| Formula | Space group | Functional | vib. free energy (50 K) [meV atom⁻¹] | vib. free energy (100 K) [meV atom⁻¹] | vib. free energy (200 K) [meV atom⁻¹] | vib. free energy (298 K) [meV atom⁻¹] | vib. free energy (600 K) [meV atom⁻¹] | vib. free energy (1000 K) [meV atom⁻¹] |
|---|---|---|---|---|---|---|---|---|
| MnTa2Se4 | C2/m | r2SCAN | 28 | 24 | 4 | -27 | -165 | -409 |
| CaCrTeO6 | P-31c | r2SCAN | 74 | 73 | 65 | 51 | -27 | -185 |